Simulation summary

crystal, space group, functional, remark, result
V3Cr3Pd2, "R32, #155", rev-vdW-DF2, doubtful, unit cell volume (hexagonal axes) 311.5 Å³; number of atoms in the cell 24
PbSn2Te3, "Immm, #71", r2SCAN meta-GGA, -, unit cell volume (Z = 2) 398.5 Å³; volume per atom 33.21 Å³
Al2WO5, "Pnnm, #58", r2SCAN meta-GGA, -, conventional cell volume (32 atoms) 379.8 Å³; volume per atom 11.87 Å³
Gd2Ni2Al, Immm, r2SCAN meta-GGA, -, unit cell volume 190.4 Å³; number of atoms in the cell 10
BiGaH6, "Fm-3m, #225", DFT (PBEsol), -, unit cell volume (Z = 4) 444.3 Å³
GeTaSi2C3Sn, Cm, HSE12s, -, conventional cell volume 241.6 Å³; number of atoms in the cell 16
LaZnGa3, "I4mm, #107", AM05, -, cell volume V (10 atoms) 194.1 Å³; volume per atom 19.41 Å³
Cs2SnBr3I3, "Fmm2, #42", DFT (PBEsol), -, unit cell volume 1421 Å³; number of formula units Z 4
Cd3ZnSe4, P3m1, PET-MAD-S 1.6 (machine-learned potential), -, conventional cell volume 218.4 Å³; number of atoms in the cell 8
NiPd3Ti4, "Cm, #8", EAM (force field), doubtful, cell volume V (16 atoms) 258.2 Å³
SnGe4Si, "Imm2, #44", GFN1-xTB (tight binding), -, unit cell volume (12 atoms) 302.2 Å³; volume per atom 25.18 Å³
HfSn2S5Se, P3m1, HSE06+D3(BJ), -, conventional cell volume (Z = 1) 198.6 Å³; volume per atom 22.06 Å³
Mn2TiTcO6, "R3, #146", r2SCAN meta-GGA, -, "volume of the unit cell (hexagonal axes, 30 atoms) 326.7 Å³; volume per atom 10.89 Å³"
Mn2Ni4ZnGe, "C2/m, #12", MACE-MPA-0 (machine-learned potential), -, unit cell volume (16 atoms) 194.2 Å³; volume per atom 12.13 Å³
InGa4Sb5, "I-4m2, #119", PET-OMat-S+D3(BJ) (machine-learned potential), -, volume of the conventional unit cell 600.0 Å³; number of formula units Z 2
Zr3TaTe8, P2/m, PBE+D3(BJ), -, unit cell volume (Z = 1) 326.8 Å³